Computed values

We ran r2SCAN+rVV10 on C₂H₈CdN₄O₈Re₂S₂ (P2₁/c) and found that its Vzz at the Cd nucleus is -17.2 ×10²¹ V/m², its EFG asymmetry parameter η at the Cd site is 0.29, its Vzz at the Re nucleus is -6.81 ×10²¹ V/m², its EFG asymmetry parameter η at the Re site is 0.91, its modulus of the rhenium nuclear quadrupole coupling e²Qq/h is 320 MHz and its Re NQR frequency ν_NQR (highest line) is 85.8 MHz.

We ran r2SCAN+rVV10 with HSE06 band edges on TeO₂(100) (P4₁2₁2) grown on MgNb₂O₆(110) (Pbcn) and found that its VBM of the film relative to the substrate is 1.23 eV and its CBM of the film relative to the substrate is 0.17 eV.